crystal & space group & system & method & result \\
\hline
I4/mmm Ba$_{4}$As$_{2}$O (001) on Fdd2 Sr$_{3}$P$_{4}$ (110) & - & - & r2SCAN+rVV10 with HSE06 band edges & valence offset (film less substrate) -0.459 eV; conduction offset (film less substrate) -0.828 eV \\
YCo$_{3}$Cu$_{2}$ & P6/mmm & - & r2SCAN & states at the Fermi level 0.44 per eV per atom \\
K$_{2}$Li$_{2}$Ba$_{4}$Ag$_{4}$Po$_{3}$Te$_{9}$ & Pmm2 & wavelength: 633, thickness: 10 & r2SCAN+rVV10 & least plasma energy over polarisations 0.04 eV; ratio of the second-greatest to the greatest of the three principal plasma energies 0.99; width of the clear window above the lowest plasmon 0.36 eV; reflectance at 633 nm 51 %; plasmonic quality −ε1/ε2 at 633 nm 0.00; lightness L* 51 \\
CaAg$_{10}$In$_{2}$ & Fmmm & - & r2SCAN & volume 20 Å³ per atom \\
Sc$_{5}$Pd$_{4}$Al & - & (101) slab, about 10 Å thick ({510} on the underlying cubic axes), with Ni for the outermost Pd & HSE06 & calculated band gap 0.0 eV \\
Ga$_{5}$Al$_{2}$As$_{7}$ & Imm2 & neutral As-on-Ga antisite (As$_{\mathrm{Ga}}$) (site 3 of 3), 28-atom cell, from the pure elements & PBEsol & defect formation energy 1.9 eV \\
Y$_{2}$NH$_{2}$ & P$\bar{3}$m1 & - & r2SCAN+D4 & density 5.12 g/cm³; energy above competing phases 14 meV/atom; states at Fermi level 0.31 per eV per atom \\
Ca$_{2}$BiTaO$_{6}$ & C2/m & - & PBEsol & volume 14 Å³ per atom \\
YZnPO & R$\bar{3}$m & - & r2SCAN & nearest neighbours (Y–O) 2.25 Å; nearest neighbours (Zn–P) 2.36 Å \\
Zr$_{3}$Ru$_{4}$P$_{4}$ & Immm & - & r2SCAN & reflectance (450 nm) 49 %; reflectance (550 nm) 48 %; reflectance (633 nm) 51 %; reflectance (650 nm) 52 % \\
CaAgSCl & R$\bar{3}$m & on the lattice of CaAgSeCl & LDA & calculated band gap 1.7 eV \\
LiGeBO$_{4}$ & I$\bar{4}$ & holes in the valence band & r2SCAN with spin–orbit coupling & Seebeck coefficient at 600 K (doping 1e+18 per cm³) 887 μV/K; Seebeck coefficient at 600 K (doping 1e+19 per cm³) 689 μV/K; Seebeck coefficient at 600 K (doping 1e+20 per cm³) 491 μV/K; Seebeck coefficient at 600 K (doping 1e+21 per cm³) 292 μV/K \\
TaNi$_{2}$P$_{2}$ & P$\bar{3}$m1 & - & r2SCAN & bulk modulus 203 GPa \\
Cs2CaSnCl6 & Fm-3m & - & r2SCAN+rVV10 & nearest neighbours (Ca–Cl) 2.68 Å; nearest neighbours (Sn–Cl) 2.78 Å; nearest neighbours (Cs–Cl) 3.86 Å \\
Pb$_{2}$VCl$_{6}$ & R$\bar{3}$ & - & r2SCAN+U+rVV10 & band centre from the valence band top (filled shells, Cl 3p) -3.65 eV \\
Fm-3m Au(111) on P-31m BaSb2O6(10-11) & - & - & r2SCAN+rVV10 & shortest distance across 2.24 Å; interface dipole 0.10 eV \\